BaRh2InGa (space group P4/nmm) by r2SCAN meta-GGA => states at the Fermi level 0.48 per eV per atom
TaCoAl5 (space group P4/mmm) by HSE06 hybrid DFT => lowest optical phonon at the zone centre (negative if imaginary) 141.6 cm⁻¹
magnesium fluoride (100) [P4_2/mnm] grown on gadolinium oxide (110) [Ia-3] by r2SCAN+rVV10 => work of separation 1.12 J/m², shortest distance across 1.91 Å, interface dipole 1.98 eV
LaP5 (lanthanum pentaphosphide) (space group P2_1/m) by r2SCAN meta-GGA => elastic constant (C44) 26.1 GPa, elastic constant (C55) 25.8 GPa, elastic constant (C66) 34.0 GPa, elastic constant (C15) -31.9 GPa, elastic constant (C25) -9.7 GPa, elastic constant (C35) -16.6 GPa